Calculated properties

We ran r2SCAN+rVV10 on a cubic SrPd$_{2}$(100)/rhombohedral Bi(0001) stack and found that its work of separation is 1.50 J/m^2, its shortest film–substrate distance is 2.69 angstrom and its contact potential difference is -0.28 eV.
We ran r2SCAN on RbK3(TeO3)2 (P321) and found that its mean Bader atomic volume of rubidium is 26.0 Å³, its mean Bader atomic volume of potassium is 20.7 Å³, its mean Bader atomic volume of tellurium is 25.1 Å³ and its mean Bader atomic volume of oxygen is 19.4 Å³.
We ran r2SCAN on Na2AmAtO6 (R-3) and found that its Am-projected spin moment magnitude from a calculation with spin-orbit coupling is 3.89 Bohr magnetons.
When YAgMo2O8 (C2/m) is calculated with r2SCAN, the mean Bader atomic volume of silver is 18.8 Å³, the mean Bader atomic volume of yttrium is 12.0 Å³, the mean Bader atomic volume of molybdenum is 8.8 Å³ and the mean Bader atomic volume of oxygen is 12.9 Å³.
We ran r2SCAN on Ti4NbCo5 (P4/mmm) and found that its magnetic moment per atom is 0.55 μB per atom.
We ran r2SCAN+U on Rb$_{2}$CrF$_{6}$ (Fm$\bar{3}$m, No. 225) and found that its DOS effective mass m$_{d}$* of the conduction band is 20 m_0, its electron effective density of states (Nc) at 300 K is 2.2e+21 per cm³, its gap to the next-higher conduction band in the same spin channel is 2.81 eV, its energy separation to the opposite-spin conduction band minimum is 1.47 eV, its m$_{h}$* is 48 m_0 and its hole DOS effective mass is 22 m_0.
When Mg2RhIrO6 (R3) (at 300 K) is calculated with r2SCAN, the cutoff frequency for 50% of the phonon heat transport in 100 nm grains is 97 cm-1 and the cutoff frequency for 90% of the phonon heat transport in 100 nm grains is 197 cm-1.
We ran r2SCAN on YRhTe (F-43m) (at 300 K) and found that its cubic anharmonicity of the forces at classical thermal amplitudes as a percentage of the harmonic term is 16, its four-phonon percentage of the total scattering rate of heat-carrying phonons is 12 and its percentage of lattice thermal conductivity from wave-like tunnelling is 1.
When Mg2Zn3O8H8Br6 (P-1) is calculated with r2SCAN+rVV10, the bulk modulus K is 29 GPa.
When Na$_{3}$BrF$_{2}$ (P$\bar{3}$m1, No. 164) is calculated with r2SCAN, the ΔE$_{f}$ is -2.48 eV per atom.
When Ti$_{4}$H$_{5}$ (P$\bar{4}$2m, No. 111) is calculated with the RPA on formation and cohesion (on r2SCAN's orbitals) (remark: from hcp Ti), the E$_{f}$ (RPA) is -0.38 eV per atom.
When Ca$_{2}$PdP$_{2}$ (C2/m, No. 12) is calculated with r2SCAN, the reflectance at 450 nm is 39 %, the reflectance at 550 nm is 36 %, the reflectance at 633 nm is 35 % and the reflectance at 650 nm is 35 %.
When Sc$_{3}$Se$_{5}$ (C2/m, No. 12) is calculated with r2SCAN+rVV10, the ΔE$_{f}$ is -1.81 eV per atom.
When a tin-on-magnesium antisite defect in Ag$_{2}$MgSnS$_{4}$ (I$\bar{4}$, No. 82) is calculated with r2SCAN with HSE06 band edges (remark: further charges may be stable), the FWHM at 300 K of the luminescence from electron capture by a centre of charge +2 is 0.35 eV.
When Al$_{4}$NAs$_{2}$P (P3m1, No. 156) is calculated with r2SCAN, the ΔE$_{f}$ is -0.60 eV per atom.
When Mg$_{3}$H$_{4}$O (Cmcm, No. 63) is calculated with r2SCAN+rVV10, the largest principal value of the lattice thermal conductivity tensor at 300 K from r²SCAN with van der Waals interactions is 21.4 W/m·K.
We ran r2SCAN on Ag$_{2}$PdCr$_{2}$S$_{6}$ (C2/m, No. 12) and found that its m$_{h}$* (∥ b) is 1.5 m_0, its effective hole mass along a direction 5° from the a axis is 2.3 m_0 and its effective mass of holes at 5° to the ab-plane normal is 3.4 m_0.
We ran r2SCAN on Ba$_{3}$Cu$_{2}$Ga$_{3}$ (C2/m, No. 12) and found that its Ga 4p electron count per atom (filled states) is 2.8 and its gallium 4p band centre (filled states only, Fermi level at zero) is -1.43 eV.
When Ge$_{4}$Sn$_{2}$S$_{3}$Te$_{3}$ (P3m1, No. 156) is calculated with r2SCAN, the V/N is 26.0 A^3/atom.
We ran r2SCAN+rVV10 on BaP$_{4}$Te$_{2}$ (101) (Pnma, No. 62) (terminated by half a plane of Te over Ba) and found that its surface relaxation Δz of the outer Te atoms (relative to the slab center, outward positive) is 0.00 angstrom.
When La$_{5}$PdSe$_{4}$ (I4/mmm, No. 139) is calculated with r2SCAN+rVV10, the bare conduction-electron plasma energy E$_{p}$ is 3.09 eV, the lowest bare plasma energy over all polarisations is 1.67 eV, the lowest bulk plasmon energy is 11.52 eV, the solar absorptance of an opaque sample is 51 %, the T$_{vis}$ of a 10 nm film is 61 % and the width of the hyperbolic frequency range is 0.00 eV.
When PoTe$_{5}$ (Cmcm, No. 63) is calculated with rev-vdW-DF2, the ΔE$_{f}$ is 0.02 eV per atom.
We ran r2SCAN on Mg8PdAu2 (C2/m) and found that its elastic stiffness C46 is 3.0 GPa.
When Mo$_{2}$BP (P6$_{3}$/mmc, No. 194) (on the lattice of Ta2BP) is calculated with PBEsol, the density of states within about 0.2 eV of the Fermi energy is 0.684 states/eV per atom.